Simulation summary

1. Ba8In2P (C2/m): r²SCAN stiffness coefficient c46 1.0 GPa
2. AgCuTiTe3 (No. 12): r2SCAN+rVV10 stiffness coefficient c11 82.8 GPa, stiffness coefficient c12 32.3 GPa, stiffness coefficient c13 18.3 GPa, stiffness coefficient c22 89.4 GPa, stiffness coefficient c23 38.1 GPa, stiffness coefficient c33 91.4 GPa
3. Pd8Au3 (No. 12): r²SCAN stiffness coefficient c44 67.1 GPa, stiffness coefficient c55 39.0 GPa, stiffness coefficient c66 69.3 GPa, stiffness coefficient c15 -19.5 GPa, stiffness coefficient c25 0.9 GPa, stiffness coefficient c35 19.8 GPa
4. Mg4Pt7Si6 (No. 229): r²SCAN stiffness coefficient c11 275 GPa, stiffness coefficient c12 104 GPa, stiffness coefficient c44 88.0 GPa
5. nickel tungstate (No. 12): r2SCAN+U stiffness coefficient c11 213 GPa, stiffness coefficient c12 115 GPa, stiffness coefficient c13 110 GPa, stiffness coefficient c22 203 GPa, stiffness coefficient c23 104 GPa, stiffness coefficient c33 246 GPa
6. TaPd2Cu2 (C2/m): r²SCAN stiffness coefficient c11 303 GPa, stiffness coefficient c12 182 GPa, stiffness coefficient c13 129 GPa, stiffness coefficient c22 252 GPa, stiffness coefficient c23 178 GPa, stiffness coefficient c33 282 GPa
7. C10H8MnO6 (No. 15): r2SCAN+rVV10 stiffness coefficient c44 6.5 GPa, stiffness coefficient c55 11.9 GPa, stiffness coefficient c66 7.3 GPa, stiffness coefficient c15 4.0 GPa, stiffness coefficient c25 -4.9 GPa, stiffness coefficient c35 0.7 GPa
8. CoPtSe4 (No. 12): r2SCAN+rVV10 stiffness coefficient c46 -21.1 GPa
9. ScZrRuCu (No. 99): r²SCAN stiffness coefficient c11 227 GPa, stiffness coefficient c12 91.7 GPa, stiffness coefficient c13 90.1 GPa, stiffness coefficient c33 182 GPa, stiffness coefficient c44 51.1 GPa, stiffness coefficient c66 54.8 GPa
10. LaNiIr (Imma): r²SCAN stiffness coefficient c11 194 GPa, stiffness coefficient c12 113 GPa, stiffness coefficient c13 135 GPa, stiffness coefficient c22 230 GPa, stiffness coefficient c23 116 GPa, stiffness coefficient c33 184 GPa
11. NdCu2Si2 (No. 139): r²SCAN stiffness coefficient c11 222 GPa, stiffness coefficient c12 53.3 GPa, stiffness coefficient c13 80.3 GPa, stiffness coefficient c33 205 GPa, stiffness coefficient c44 95.7 GPa, stiffness coefficient c66 69.8 GPa
12. VMoCoPt (No. 47): r²SCAN stiffness coefficient c11 309 GPa, stiffness coefficient c12 197 GPa, stiffness coefficient c13 183 GPa, stiffness coefficient c22 339 GPa, stiffness coefficient c23 168 GPa, stiffness coefficient c33 419 GPa
13. Rb2HAsO4·2H2O (No. 14): r²SCAN stiffness coefficient c46 1.6 GPa
14. C14H16O3 (No. 11): r2SCAN+rVV10 (remark: elastically unstable) stiffness coefficient c44 1.1 GPa, stiffness coefficient c55 6.8 GPa, stiffness coefficient c66 2.0 GPa, stiffness coefficient c15 -1.9 GPa, stiffness coefficient c25 0.4 GPa, stiffness coefficient c35 -7.9 GPa
15. cobalt metastannate (No. 161): r2SCAN+U stiffness coefficient c11 324 GPa, stiffness coefficient c12 155 GPa, stiffness coefficient c13 129 GPa, stiffness coefficient c33 268 GPa, stiffness coefficient c44 85.7 GPa, stiffness coefficient c14 0.6 GPa
16. CaAg2In2 (No. 12): r²SCAN stiffness coefficient c44 22.0 GPa, stiffness coefficient c55 13.4 GPa, stiffness coefficient c66 10.8 GPa, stiffness coefficient c15 -6.1 GPa, stiffness coefficient c25 3.0 GPa, stiffness coefficient c35 -21.8 GPa
17. Mg3NbIr4 (No. 123): r²SCAN stiffness coefficient c11 343 GPa, stiffness coefficient c12 94.5 GPa, stiffness coefficient c13 135 GPa, stiffness coefficient c33 280 GPa, stiffness coefficient c44 108 GPa, stiffness coefficient c66 85.1 GPa
18. NiScGaO4 (No. 74): r2SCAN+U stiffness coefficient c11 309 GPa, stiffness coefficient c12 121 GPa, stiffness coefficient c13 152 GPa, stiffness coefficient c22 339 GPa, stiffness coefficient c23 142 GPa, stiffness coefficient c33 271 GPa
19. CaY5Mg6 (Immm): r²SCAN stiffness coefficient c44 42.6 GPa, stiffness coefficient c55 11.2 GPa, stiffness coefficient c66 42.5 GPa
20. SrLaAgSi3 (Fmmm): r²SCAN stiffness coefficient c11 168 GPa, stiffness coefficient c12 37.4 GPa, stiffness coefficient c13 47.2 GPa, stiffness coefficient c22 109 GPa, stiffness coefficient c23 36.3 GPa, stiffness coefficient c33 164 GPa
21. Zr2TiSn (No. 123): r²SCAN stiffness coefficient c11 124 GPa, stiffness coefficient c12 86.4 GPa, stiffness coefficient c13 88.9 GPa, stiffness coefficient c33 116 GPa, stiffness coefficient c44 80.1 GPa, stiffness coefficient c66 48.6 GPa
22. NaSrFeF6 (P212121): r2SCAN+U stiffness coefficient c44 18.5 GPa, stiffness coefficient c55 25.0 GPa, stiffness coefficient c66 16.5 GPa
23. Pd17Se15 (Pm-3m): r²SCAN stiffness coefficient c11 149 GPa, stiffness coefficient c12 88.8 GPa, stiffness coefficient c44 37.6 GPa
24. KLaSiSe4 (No. 4): r2SCAN+rVV10 stiffness coefficient c46 -0.6 GPa
25. CdSiN2 (No. 33): r²SCAN stiffness coefficient c44 104 GPa, stiffness coefficient c55 71.5 GPa, stiffness coefficient c66 112 GPa
26. ZrCuGa (No. 44): r²SCAN stiffness coefficient c44 85.2 GPa, stiffness coefficient c55 90.7 GPa, stiffness coefficient c66 85.6 GPa
27. Sr2Pd4As3 (No. 119): r²SCAN stiffness coefficient c11 133 GPa, stiffness coefficient c12 68.8 GPa, stiffness coefficient c13 69.2 GPa, stiffness coefficient c33 152 GPa, stiffness coefficient c44 31.8 GPa, stiffness coefficient c66 29.6 GPa
28. Ba8AuO2 (No. 12): r2SCAN+rVV10 stiffness coefficient c44 6.7 GPa, stiffness coefficient c55 6.1 GPa, stiffness coefficient c66 5.7 GPa, stiffness coefficient c15 -0.9 GPa, stiffness coefficient c25 -0.7 GPa, stiffness coefficient c35 1.8 GPa
29. Sc6InGa2 (Immm): r²SCAN stiffness coefficient c44 42.3 GPa, stiffness coefficient c55 60.1 GPa, stiffness coefficient c66 61.8 GPa
30. Fe2In2O7 (No. 227): r2SCAN+U stiffness coefficient c11 337 GPa, stiffness coefficient c12 128 GPa, stiffness coefficient c44 32.6 GPa
31. KPS (No. 2): r²SCAN stiffness coefficient c24 -2.4 GPa, stiffness coefficient c25 -2.1 GPa, stiffness coefficient c26 8.4 GPa, stiffness coefficient c34 -1.7 GPa, stiffness coefficient c35 -4.6 GPa, stiffness coefficient c36 -4.4 GPa
32. Ag5AuF8 (No. 82): r²SCAN stiffness coefficient c11 63.1 GPa, stiffness coefficient c12 46.0 GPa, stiffness coefficient c13 37.9 GPa, stiffness coefficient c33 66.8 GPa, stiffness coefficient c44 7.6 GPa, stiffness coefficient c66 13.6 GPa